Computed values

stranskiite (CuZn₂(AsO₄)₂) (T = 300 K) was studied in r²SCAN, where its median group velocity vg of the heat carriers in the most thermally resistive direction equals 1.5 km/s and its κ-weighted median phonon lifetime for transport along the least conductive direction equals 11 ps.
Within r2SCAN+U, Ni₂O(SO₄) in No. 12 (T = 300 K) is found to have a median speed of heat-carrying phonons of 3.0 km/s and a median heat-carrier lifetime of 3.3 ps.
Within r2SCAN+rVV10, tritin tetraoxide (Sn₃O₄) in No. 14 (T = 300 K) is found to have a v_median of heat carriers along the axis of largest κ of 1.9 km/s and a median phonon lifetime (heat-carrying modes, κ_max direction) of 30 ps.
Within r²SCAN, Sr₆Co(CN₂)₂N₃ in No. 18 (T = 300 K) is found to have a median speed of heat-carrying phonons of 2.3 km/s.
Mo₂SeS₃ in No. 187 (T = 600 K) was studied in r2SCAN+rVV10, where its v_median of heat carriers along the axis of largest κ equals 3.0 km/s and its median phonon lifetime (heat-carrying modes, κ_max direction) equals 16 ps.
Within r²SCAN, orthorhombic MnSb₂S₄ (T = 300 K) is found to have a v_median of heat carriers along the axis of largest κ of 1.6 km/s and a median phonon lifetime (heat-carrying modes, κ_max direction) of 6.3 ps.
Sm₂OSeF₂ in No. 176 (T = 600 K) was studied in r²SCAN, where its v_median of heat carriers along the axis of largest κ equals 1.6 km/s and its median phonon lifetime (heat-carrying modes, κ_max direction) equals 4.1 ps.
Within r2SCAN+rVV10, CsTbSiS₄ in No. 19 (T = 600 K) is found to have a median group velocity vg of the heat carriers in the most thermally resistive direction of 1.1 km/s and a κ-weighted median phonon lifetime for transport along the least conductive direction of 6.8 ps.
PbHfS₃ in No. 62 (T = 600 K) was studied in r2SCAN+rVV10, where its median group velocity vg of the heat carriers in the most thermally resistive direction equals 1.0 km/s and its κ-weighted median phonon lifetime for transport along the least conductive direction equals 12 ps.
NiScF₅ in No. 15 (T = 300 K) was studied in r2SCAN+U, where its v_median of heat carriers along the axis of largest κ equals 3.3 km/s and its median phonon lifetime (heat-carrying modes, κ_max direction) equals 2.0 ps.
GdB3O6 in C2/c (at 600 K) was studied in r²SCAN, where its median group velocity vg of the heat carriers in the most thermally resistive direction equals 2.4 km/s and its κ-weighted median phonon lifetime for transport along the least conductive direction equals 1.6 ps.
lanthanum triiodide (LaI₃) in No. 63 (T = 600 K) was studied in r2SCAN+rVV10, where its median group velocity vg of the heat carriers in the most thermally resistive direction equals 0.89 km/s and its κ-weighted median phonon lifetime for transport along the least conductive direction equals 13 ps.
sillimanite (Al₂SiO₅) (T = 600 K) was studied in r²SCAN, where its median group velocity vg of the heat carriers in the most thermally resistive direction equals 3.0 km/s and its κ-weighted median phonon lifetime for transport along the least conductive direction equals 5.2 ps.
Within r2SCAN+rVV10, PtAsS₄ in No. 12 (T = 300 K) is found to have a median group velocity vg of the heat carriers in the most thermally resistive direction of 1.3 km/s and a κ-weighted median phonon lifetime for transport along the least conductive direction of 45 ps.
Within r2SCAN+rVV10, BiSiTe₃ in No. 162 (T = 300 K) is found to have a v_median of heat carriers along the axis of largest κ of 1.1 km/s and a median phonon lifetime (heat-carrying modes, κ_max direction) of 28 ps.
Ba2ScGaSe5 in Cmc21 (at 600 K) was studied in r2SCAN+rVV10, where its median group velocity vg of the heat carriers in the most thermally resistive direction equals 1.4 km/s and its κ-weighted median phonon lifetime for transport along the least conductive direction equals 12 ps.